DFT results

| Compound | Symmetry | Theory | Electronic density of states N(EF) with SO coupling [per eV per atom] |
|---|---|---|---|
| Au1 Fe1 Rh1 | Cmcm, No. 63 | r²SCAN | 0.47 |